Cs$_{4}$ZnGe$_{2}$O$_{7}$ (P-1, #2) by r²SCAN with spin–orbit coupling -> r2SCAN-calculated gap including spin-orbit effects 2.95 eV
ordered Cd$_{1.5}$Zn$_{1.5}$B$_{2}$O$_{6}$ (R3, #146) by r²SCAN with spin–orbit coupling -> r2SCAN-calculated gap including spin-orbit effects 2.62 eV